Simulation summary

compound	space group	case	method	remark	result
Ag3Ga2Sn intermetallic	Cmcm	-	r²SCAN	-	free-carrier plasma frequency 6.57 eV; RMS Fermi velocity 9.87 ×10⁵ m/s; ρ0 × λ 12.0 ×10⁻¹⁶ Ω m²; lowest plasma frequency ωp 6.06 eV; largest intraband plasma frequency 6.97 eV; figure of merit ρλ along the optimal transport axis 10.5 ×10⁻¹⁶ Ω m²
UOs2Si2 (uranium osmium silicide)	I4/mmm	-	r²SCAN	-	maximum phonon wavenumber 442 cm-1; phonon band center 225 cm-1; Debye temperature from the mean phonon frequency 431 K; maximum phonon gap 150 cm-1; energy of zero-point lattice vibrations 41.8 meV/atom; isochoric specific heat capacity (298 K) 0.163 J g⁻¹ K⁻¹
Sc2OS2	P4/nmm	biaxial ε∥ = +1.2%, (001) plane	TM	-	mean density of states in a window of roughly ±0.2 eV centred on EF 0.184 states/eV per atom; E_strained − E_unstrained 2.823 meV/atom; average of the two in-plane principal stresses (tension taken as positive) 2.554 GPa
C32H30N6O6V2	P-1	-	r2SCAN+rVV10	-	E_hull 196 meV/atom; E_coh per atom 5.16 eV atom⁻¹; theoretical density 1.62 g/cm³
Sr3ZnNb2O9 (strontium zinc niobium oxide)	P-3m1	-	r²SCAN	-	V/N 12.9 Å^3/atom
La2ScPd3Ge4 (lanthanum scandium palladium germanide)	P-4m2	-	r²SCAN	-	real dielectric function ε1(633 nm) 0.62; imaginary dielectric function ε2(633 nm) 15
AgTaTeO6	P-31c	temp. 600 K	r²SCAN	-	median speed of heat-carrying phonons along the highest-κ direction 1.9 km/s; median τ of heat-carrying phonons along the κ_max direction 1.3 ps
Cu2CdSiSeS3	Cm	substitutional N on the Se site (N_{Se})	r2SCAN with HSE06 band edges	further charges may be stable	acceptor level (0/-) above Ev 0.56 eV; acceptor level (0/-) below Ec 1.53 eV
VWF6 (vanadium tungsten fluoride)	R-3	-	r2SCAN+U	-	Vzz(F) 10.2 ×10²¹ V/m²; ηQ(F) 0.15
MgSnO2	I4mm	-0.5% biaxial strain in the (100) plane	HSE06+D3	without LO-TO splitting	highest Γ-point phonon frequency 595 cm-1
IrRh2Fe3Co2	Fmmm	-	GGA-PBEsol	-	net magnetic moment μ 1.28 Bohr magnetons per atom
Sc9Al3N2	P-3m1	+3% biaxial strain in the (0001) plane, other dimensions held	GGA-PBEsol	-	mean density of states in a window of roughly ±0.4 eV centred on EF 0.798 states/eV per atom; E_strained − E_unstrained 22.06 meV/atom; average of the two in-plane principal stresses (tension taken as positive) 6.167 GPa
TaPd9Sn2 intermetallic	P4/mmm	-	r²SCAN	-	theoretical band gap with SOC 0.00 eV
Fe4Ni15Pt intermetallic	P4/mmm	-	r²SCAN	-	enthalpy of formation -0.11 eV atom⁻¹
CuP2 (copper phosphide)	P21/c	-	PBE+D3	-	theoretical smallest direct band-gap energy Eg,dir 0.84 eV
SrAgAs (strontium silver arsenide)	P-62m	-	r²SCAN	-	averaged Sr self-IFC 84 N/m; averaged Ag self-IFC 32 N/m; averaged As self-IFC 84 N/m
ScIr4Sn6 intermetallic	I-42m	-	r²SCAN	-	elastic constant C11 236 GPa; elastic constant C12 88.6 GPa; elastic constant C13 92.3 GPa; elastic constant C33 245 GPa; elastic constant C44 61.5 GPa; elastic constant C66 37.1 GPa
La5In4Ga intermetallic	P4/mmm	-	r²SCAN	-	wavelength of the dip in reflectivity 630 nm; reflectance at the dip 57 %
Ba4RhAuZn2	P-6m2	-	PBEsol with spin–orbit coupling	-	ρ(300 K) 79.0 μΩ cm
ZrSe2 monolayer in contact with Zn (0001)	-	-	r2SCAN+rVV10	-	unrelaxed W_sep 0.588 J m-2; monolayer–substrate separation 2.96 Å; WF of the contact 4.30 eV; vacuum-level shift ΔE_vac upon sheet adsorption 0.790 eV
CaCuSn intermetallic	P-6m2	-	r²SCAN	-	bare intraband plasma frequency ħω_p 4.95 eV; minimum unscreened plasma energy over polarizations 3.58 eV; lowest plasmon energy ħω_pl 2.03 eV; above-plasmon transparency window width 0.03 eV; solar-weighted absorptance of an optically thick sample 43 %; luminous transmittance of a 10 nm thick film 21 %
NaCrVSe4	Pm	-	r²SCAN	-	fully spin-polarised energy range at the top of the valence band 0.12 eV; energy of the other spin channel's band edge above the conduction band minimum 0.94 eV
LiAlS2 (lithium aluminum sulfide)	Pna21	-	r²SCAN	-	energy separation ΔE to the next valence band 0.00 eV
Ag3BiSe4	I-42m	-	r2SCAN+D3(BJ)	-	V/N 27.8 Å^3/atom
CsTl2FeF6	P21/c	-	r2SCAN+U	-	enthalpy of formation -2.46 eV atom⁻¹
NiPt3	Pmm2	-	r²SCAN	-	free-carrier plasma frequency 5.92 eV; RMS Fermi velocity 4.10 ×10⁵ m/s; ρ0 × λ 6.79 ×10⁻¹⁶ Ω m²; lowest plasma frequency ωp 4.68 eV; largest intraband plasma frequency 7.04 eV; figure of merit ρλ along the optimal transport axis 5.03 ×10⁻¹⁶ Ω m²
ScHf3Ge4	Pm	-	r²SCAN	-	elastic constant C11 249 GPa; elastic constant C12 65.4 GPa; elastic constant C13 78.4 GPa; elastic constant C22 193 GPa; elastic constant C23 103 GPa; elastic constant C33 194 GPa
Co4(SeO3)3Cl2	Pnma	-	r2SCAN+U	-	E_hull 0.0 meV/atom; theoretical density 4.05 g/cm³
amorphous Zn42Ga29Ge29 oxide	-	-	r2SCAN+rVV10	a learned potential made the glass	mass per unit volume 5.11 g/cm³
PbTiO3 (lead titanium oxide)	P21/m	(001) facet, O termination above O and Pb, from the bulk band edges	HSE	-	surface electron affinity 1.76 eV
rutile SnO2	P42/mnm	+0.8% uniaxial strain along [110]	HISS	-	lowest zone-centre optic mode frequency (negative when imaginary) 143.6 cm-1
Cmcm ScGe2(010) on Cmce BaSiN2(010)	-	-	r2SCAN+rVV10	-	closest atomic contact across the interface 3.44 Å; interface dipole barrier 3.24 eV